Compound	Symmetry	Theory	Remark	Result
Mg2 Sb2 Sr1	P-3m1	r2SCAN+rVV10	-	maximum phonon frequency 281 cm^-1; ω_LO,max at Γ 265 cm^-1; mean phonon frequency 149 cm^-1; Debye characteristic temperature from the first moment of the phonon spectrum 286 K; largest phonon band gap 39 cm^-1; zero-point energy 27.7 meV atom⁻¹
Bi1 Fe1 O4	I41md	r2SCAN+U	may be too low, without LO-TO splitting	maximum phonon frequency 689 cm^-1
ordered Hg0.5Cd0.5Se	P3m1	r2SCAN+rVV10	may be too low, without LO-TO splitting	maximum phonon frequency 196 cm^-1
Ag1 Ba1 Gd1 S3	Cmcm	r2SCAN+rVV10	-	maximum phonon frequency 296 cm^-1; mean phonon frequency 158 cm^-1; Debye characteristic temperature from the first moment of the phonon spectrum 302 K; largest phonon band gap 14 cm^-1; zero-point energy 29.3 meV atom⁻¹; specific isochoric heat capacity c_v at T = 298 K 0.283 kJ/(kg K)